Computed values

HfTiZr₂Co₂Si₄ (C222, #21); DFT-r2SCAN; volume of the unit cell: 320.1 Å³; number of formula units Z: 2; volume per atom: 16.01 Å³
BaCa₂Br₆ (P2₁/c, #14); r²SCAN+rVV10; volume of the unit cell (18 atoms): 616.1 Å³
WCo₃B₂ (P6/mmm, #191); DFT-r2SCAN; volume of the unit cell: 56.40 Å³; number of formula units Z: 1
Ag₂Au (I4/mmm, #139); OFR2; volume of the unit cell: 101.2 Å³; number of atoms in the cell: 6; volume per atom: 16.87 Å³
In₄N₂PAs (I4̄2m, #121); PET-OMAD-S (machine-learned potential); volume of the unit cell (Z = 2): 329.6 Å³
SiGe₉ (Cm, #8); DFT-PBEsol; volume of the unit cell: 450.2 Å³; number of formula units Z: 2
ordered Ta₀.₂₅Nb₀.₇₅As (Cm, #8); MACE-MPA-0 (machine-learned potential); volume of the unit cell (16 atoms): 279.5 Å³
CsCaMn₂Br₈ (P3̄, #147); r²SCAN+U+rVV10; volume of the unit cell: 393.6 Å³; number of formula units Z: 1
CaPtAs (P6₃/mmc, #194); DFT-r2SCAN; volume of the unit cell: 128.6 Å³; number of atoms in the cell: 6
Zr₂O (P6₃/mmc, #194); DFT-r2SCAN; volume of the unit cell: 97.56 Å³; number of atoms in the cell: 6
Zn₇Se₄S₂Te (Cm, #8); DFT-HSE06; volume of the unit cell: 642.7 Å³; number of atoms in the cell: 28
MgAg2SiS4 (I-42m); DFT-r2SCAN; volume of the unit cell (Z = 2): 347.0 Å³; volume per atom: 21.69 Å³
In5P3As2 (R3m); GFN1-xTB (tight binding); volume of the unit cell (hexagonal axes): 813.7 Å³; number of formula units Z: 3
Mo₅RhIr₄ (P4/mmm, #123); DFT-r2SCAN; volume of the unit cell (10 atoms): 147.0 Å³
Ag₂Zn₂TeO₆ (C2/m, #12); MACE-MPA-0 (machine-learned potential); volume of the unit cell: 327.0 Å³; number of formula units Z: 2
NaPSe₃ (C2/m, #12); DFT-PBEsol; volume of the unit cell (Z = 4): 498.7 Å³
TiCu₃Ag₅ (Imm2, #44); DFT-PBEsol; volume of the unit cell: 268.6 Å³; number of formula units Z: 2
HfAg₇Au (Imm2, #44); MACE-MPA-0 (machine-learned potential); volume of the unit cell: 328.9 Å³; number of atoms in the cell: 18
Nb5Se2 (I4/mmm); rev-vdW-DF2; volume of the unit cell: 261.6 Å³; number of formula units Z: 2
CsTlIn2Cl4 (P2/m); r²SCAN+rVV10; volume of the unit cell (8 atoms): 272.9 Å³; volume per atom: 34.12 Å³
ZrTi3Co4 (P4/mmm); DFT-PBE; volume of the unit cell (8 atoms): 112.2 Å³
CoWN₂ (R3m, #160); DFT-r2SCAN; volume of the unit cell (hexagonal axes): 115.9 Å³; number of atoms in the cell: 12
YRh₂PtB (P4/mmm, #123); r²SCAN-L; volume of the unit cell (Z = 1): 75.79 Å³
BaBi₂Nb₂O₉ (BBN) (I4/mmm, #139); DFT-HSE06; volume of the unit cell (Z = 2): 380.8 Å³; volume per atom: 13.60 Å³